| Formula | Space group | Case | Functional | Remark | Result |
|---|---|---|---|---|---|
| C18H32Cl2N12O4Zn | P-1, #2 | - | r2SCAN+rVV10 | - | electron effective mass 2.30 m_0 |
| Ta3NbO6 | P-1 | +1.2% uniaxial strain along [100] | GGA-PBEsol | - | atomic volume 13.6 Å3/atom |
| CrSb3(PO4)6 | R3, #146 | - | r2SCAN+U | - | isochoric specific heat capacity (298 K) 0.542 J g⁻¹ K⁻¹ |
| Sr2MgPbS4 | P2/m, #10 | - | mBEEF | - | electron effective mass 0.42 m_0 |
| TlCuTeS3 | P213, #198 | - | r2SCAN+rVV10 | - | atomic volume 28.4 Å3/atom |
| YFe2Al | Pmma, #51 | - | r2SCAN + spin-orbit coupling | - | local orbital moment on Y for spin quantisation along the c axis -0.002 μ_B |
| Y3IrAl3Ge2 | P-62m, #189 | - | r²SCAN | - | electric field gradient (EFG) Vzz at germanium nuclei -9.36 ×10²¹ V/m²; EFG asymmetry (Ge) 0.00; modulus of the germanium nuclear quadrupole coupling e²Qq/h 44.3 MHz; highest NQR transition frequency for Ge 7.39 MHz |
| Pb2HgS3 | Cmcm, #63 | - | HSE | - | density 7.828 g/cc; avg. NN distance rNN 2.641 Å; lattice parameter a 6.005 Å; b-axis lattice constant 16.82 Å; length of lattice vector c 5.975 Å; ⟨d⟩ from the Hg site to its 6 NNs 2.839 Å |
| Ba6AlSb2 | P-62m, #189 | - | r2SCAN+rVV10 | - | rigidity modulus 7.3 GPa; Young's modulus E 19.7 GPa; negative ratio of transverse to axial strain 0.35; density 4.76 g/cc; bulk modulus of elasticity 22.5 GPa; Ranganathan–Ostoja-Starzewski anisotropy index 7.4 |
| RhAs2 | P21/c, #14 | - | r²SCAN | - | effective mass of holes at 2° to the bc-plane normal 0.24 m_0; hole mass 2° off the c-axis 0.86 m_0; b-axis hole effective mass 0.98 m_0 |
| Pb2HfO4 | Aea2, #41 | - | r²SCAN | - | density 9.80 g/cc; E_hull (compound itself excluded from the hull) 100 meV atom⁻¹; E_coh 5.58 eV per atom |
| Zr2GaN (11-20) surface | R3m, #160 | slab thickness = 8.1 Å | r2SCAN+SOC | doubtful: it includes the strain energy of another functional's geometry | surface energy per unit area 1.83 J m⁻² |
| Ba2Cu3RhF12 | R-3m, #166 | - | r2SCAN+U | - | intraband plasma frequency 0.27 eV; square root of the mean-square Fermi velocity 0.30 ×10⁵ m/s; product of electrical resistivity ρ and carrier mean free path λ 237 ×10⁻¹⁶ Ω m²; smallest intraband plasma frequency 0.06 eV; maximum Drude plasma frequency 0.33 eV; ρλ product along the best axis 162 ×10⁻¹⁶ Ω m² |
| Ba3In2P4 | C2/c, #15 | - | HSE06 + spin-orbit coupling | - | intrinsic thermopower at 900 K 115 μV K⁻¹ |
| ordered ZrGe0.5Sn0.5O4 | I-4, #82 | - | GGA-PBEsol | doubtful | hole effective mass (harmonic mean over directions) 2.965 m_0 |
| PbPo(111) [Fm-3m] covered by TaNi3(010) [Pmmn] | - | - | r2SCAN+rVV10 | this method failed a lab check: work of separation | separation work 2.04 J m⁻² |
| Sr4Rh2Zn3 | C2/m | - | r²SCAN | - | Sr 4d projected DOS at the Fermi level (states/eV per Sr atom) 0.62; Rh 4d projected DOS at the Fermi level (states/eV per Rh atom) 0.38; Zn 3d projected DOS at the Fermi level (states/eV per Zn atom) 0.009 |
| AsBi5 | Cm | - | r2SCAN+D3(BJ) | - | N(E) within ~0.4 eV of EF 0.175 states/eV per atom |
| TaMn2B4 (112) surface | Immm, #71 | terminated by B over MnB | r²SCAN | - | electron work function 4.65 eV |
| TlCr(SeO4)2 | P-3 | - | r²SCAN | - | energy above hull (E_hull) 8 meV atom⁻¹; E_coh 3.90 eV per atom; density 4.99 g/cc; spin-orbit-corrected formation energy per atom -1.100 eV per atom |
| TlHgGaF6 | P312, #149 | Ga_Hg | HSE | further charges may be stable | (+/0) thermodynamic transition level above the valence band edge 2.69 eV; (+/0) thermodynamic transition level below the conduction band edge 1.20 eV |
| Nd(IO3)3 | P21/c, #14 | - | r²SCAN | - | average volume of neodymium atoms by Bader partitioning 16.1 Å3; average volume of iodine atoms by Bader partitioning 16.3 Å3; average volume of oxygen atoms by Bader partitioning 15.2 Å3 |
| NaLaRuH6 | F-43m, #216 | - | DFT-LDA | - | relative permittivity εr (electronic contribution, averaged over directions) 5.542; long-wavelength refractive index n∞ averaged over polarisation directions 2.354; optical anisotropy Δn (ne − no) 0.000 |
| Ta3Mo deposited on a-Al2O3 | - | - | r²SCAN | a learned potential made the glass | work function of the separated electrode 3.91 eV; work of separation W_sep without relaxation 2.74 J m⁻² |